Simulation summary

With r2SCAN, we obtain for Rh5In2As (space group Pbam) an EFG tensor eigenvalue V_zz for In of 8.20 ×10²¹ V/m², an EFG asymmetry parameter η at the In site of 0.15, an absolute value of eQV_zz/h at the indium nucleus of 153 MHz, a highest ν_NQR(In) of 25.5 MHz, an EFG tensor eigenvalue V_zz for As of 8.36 ×10²¹ V/m² and an EFG asymmetry parameter η at the As site of 0.33. Calculations on lithium niobite (LiNbO2) with r2SCAN yield an EFG tensor eigenvalue V_zz for Li of 0.032 ×10²¹ V/m², an EFG asymmetry parameter η at the Li site of 0.00, an absolute value of eQV_zz/h at the lithium nucleus of 0.031 MHz, a highest ν_NQR(Li) of 0.016 MHz, an EFG tensor eigenvalue V_zz for Nb of 3.26 ×10²¹ V/m² and an EFG asymmetry parameter η at the Nb site of 0.00. With r2SCAN, we obtain for Ba2LuRuO6 (space group Fm-3m) an EFG tensor eigenvalue V_zz for Ba of 0.177 ×10²¹ V/m², an EFG asymmetry parameter η at the Ba site of 0.00, an absolute value of eQV_zz/h at the barium nucleus of 1.01 MHz, a highest ν_NQR(Ba) of 0.506 MHz, an EFG tensor eigenvalue V_zz for Lu of -0.048 ×10²¹ V/m² and an EFG asymmetry parameter η at the Lu site of 0.00. Calculations on Cs4La3CeTe8 (space group R-3m) with r²SCAN+rVV10 yield an EFG tensor eigenvalue V_zz for La of 2.22 ×10²¹ V/m², an EFG asymmetry parameter η at the La site of 0.11, an absolute value of eQV_zz/h at the lanthanum nucleus of 11.0 MHz and a highest ν_NQR(La) of 2.36 MHz. Calculations on RhPd2Sb6 (space group P-31m) with r2SCAN yield an EFG tensor eigenvalue V_zz for Sb of 12.2 ×10²¹ V/m², an EFG asymmetry parameter η at the Sb site of 0.45, an absolute value of eQV_zz/h at the antimony nucleus of 160 MHz and a highest ν_NQR(Sb) of 46.3 MHz. Calculations on Pd3Ga7 (space group Im-3m) with r2SCAN yield an EFG tensor eigenvalue V_zz for Pd of -5.56 ×10²¹ V/m², an EFG asymmetry parameter η at the Pd site of 0.00, an absolute value of eQV_zz/h at the palladium nucleus of 88.7 MHz and a highest ν_NQR(Pd) of 26.6 MHz. With r2SCAN, we obtain for Ga8BiAs7 (space group F-43m) an EFG tensor eigenvalue V_zz for Bi of 0.00 ×10²¹ V/m². With r²SCAN+U, we obtain for FeNb2O6 (space group P21/c) an EFG tensor eigenvalue V_zz for Fe of 13.8 ×10²¹ V/m² and an EFG asymmetry parameter η at the Fe site of 0.70. Calculations on C12H13CdCl2N5 (space group P-1) with r²SCAN+rVV10 yield an EFG tensor eigenvalue V_zz for Cd of -2.98 ×10²¹ V/m² and an EFG asymmetry parameter η at the Cd site of 0.59. Calculations on C15H9NO3 (space group P-1) with r²SCAN+rVV10 yield an EFG tensor eigenvalue V_zz for N of -6.22 ×10²¹ V/m², an EFG asymmetry parameter η at the N site of 0.10, an absolute value of eQV_zz/h at the nitrogen nucleus of 3.07 MHz and a highest ν_NQR(N) of 2.38 MHz. With r2SCAN, we obtain for TaIrGa (space group P-62m) an EFG tensor eigenvalue V_zz for Ta of 16.7 ×10²¹ V/m², an EFG asymmetry parameter η at the Ta site of 0.93, an absolute value of eQV_zz/h at the tantalum nucleus of 1282 MHz, a highest ν_NQR(Ta) of 249 MHz, an EFG tensor eigenvalue V_zz for Ga of 6.06 ×10²¹ V/m² and an EFG asymmetry parameter η at the Ga site of 0.30. With r2SCAN, we obtain for Y3Se2S (space group Immm) an EFG tensor eigenvalue V_zz for Se of -2.20 ×10²¹ V/m², an EFG asymmetry parameter η at the Se site of 0.80, an EFG tensor eigenvalue V_zz for S of 1.66 ×10²¹ V/m², an EFG asymmetry parameter η at the S site of 0.30, an absolute value of eQV_zz/h at the sulfur nucleus of 2.78 MHz and a highest ν_NQR(S) of 1.41 MHz. With r²SCAN+rVV10, we obtain for C8H14MgN4O8 (space group P21/c) an EFG tensor eigenvalue V_zz for Mg of 0.85 ×10²¹ V/m², an EFG asymmetry parameter η at the Mg site of 0.19, an absolute value of eQV_zz/h at the magnesium nucleus of 4.07 MHz and a highest ν_NQR(Mg) of 1.21 MHz. With r2SCAN, we obtain for La2MnPt4Sb3 (space group P-4m2) an EFG tensor eigenvalue V_zz for La of -2.75 ×10²¹ V/m², an absolute value of eQV_zz/h at the lanthanum nucleus of 13.7 MHz, a highest ν_NQR(La) of 2.94 MHz, an EFG tensor eigenvalue V_zz for Mn of 1.43 ×10²¹ V/m² and an EFG asymmetry parameter η at the Mn site of 0.00. Calculations on LaPd2Al4 (space group Pnma) with r2SCAN yield an EFG tensor eigenvalue V_zz for La of 4.25 ×10²¹ V/m², an EFG asymmetry parameter η at the La site of 0.62, an absolute value of eQV_zz/h at the lanthanum nucleus of 21.2 MHz and a highest ν_NQR(La) of 4.36 MHz. Calculations on Ag6AuGe (space group Amm2) with r2SCAN yield an EFG tensor eigenvalue V_zz for Ge of 1.46 ×10²¹ V/m², an EFG asymmetry parameter η at the Ge site of 0.46, an absolute value of eQV_zz/h at the germanium nucleus of 6.93 MHz and a highest ν_NQR(Ge) of 1.13 MHz.